DFT results

r2SCAN meta-GGA predicts that Lu2Sn2O7 (Fd-3m) has a volume of 12.4 Å³ per atom.